DFT results

Compound & Symmetry & Theory & Result \\
\hline
K3La2NpS6 & C2/m & r2SCAN+rVV10 & mean atoms-in-molecules (AIM) charge on K 0.81 e; mean atoms-in-molecules (AIM) charge on La 1.91 e; mean atoms-in-molecules (AIM) charge on Np 1.90 e; mean atoms-in-molecules (AIM) charge on S -1.36 e \\
C22H10Cl2F2O4 & P21/c & r2SCAN+rVV10 & mean atoms-in-molecules (AIM) charge on C 0.25 e; mean atoms-in-molecules (AIM) charge on H 0.10 e; mean atoms-in-molecules (AIM) charge on O -1.15 e; mean atoms-in-molecules (AIM) charge on Cl -0.26 e; mean atoms-in-molecules (AIM) charge on F -0.69 e \\
Ba2 Ge5 Zn3 & Ibam & r2SCAN meta-GGA & mean atoms-in-molecules (AIM) charge on Ba 1.26 e; mean atoms-in-molecules (AIM) charge on Zn 0.07 e; mean atoms-in-molecules (AIM) charge on Ge -0.55 e \\
Ag4 Mg1 Sn2 Sr1 & R-3m & r2SCAN meta-GGA & mean atoms-in-molecules (AIM) charge on Sr 1.40 e; mean atoms-in-molecules (AIM) charge on Mg 1.57 e; mean atoms-in-molecules (AIM) charge on Ag -0.64 e; mean atoms-in-molecules (AIM) charge on Sn -0.20 e \\